DFT results

formula	symmetry	method	result
In5P2AsN2	R3m	HSE06	cell volume V (hexagonal axes, Z = 3) 653.6 Å³
Cu2STe	P4mm, #99	PBE+D3(BJ)	cell volume V 73.28 Å³; number of formula units Z 1; volume per atom 18.32 Å³
BiSb3Se4Te2	Cm, #8	rVV10	cell volume V (Z = 2) 611.3 Å³; volume per atom 30.56 Å³
AlO3Sc	R-3c, #167	PBEsol	cell volume V (hexagonal axes) 282.6 Å³; number of formula units Z 6; volume per atom 9.420 Å³